First-principles data

the RPA on the spins' coupling (on r2SCAN+U's orbitals) predicts that orthorhombic (H3O)Fe(AsF6)2F (Pnma, No. 62) has a lead of parallel spins by the RPA of -15 meV per magnetic atom and a coupling across one anion by the RPA of -7.3 meV.